According to r2SCAN meta-GGA, As$_{4}$CaCu$_{8}$ in I4/m, #87 has a volume-normalized absorption cross section of a small nanosphere in water (400–700 nm) of 14 μm²/μm³ and a volume-normalized absorption cross section of a small nanosphere in water (700–1350 nm) of 7.8 μm²/μm³. At the r2SCAN meta-GGA level, B$_{2}$Pt$_{3}$Rh in Pm, #6 shows a volume-normalized absorption cross section of a small nanosphere in water (400–700 nm) of 16 μm²/μm³ and a volume-normalized absorption cross section of a small nanosphere in water (700–1350 nm) of 6.3 μm²/μm³.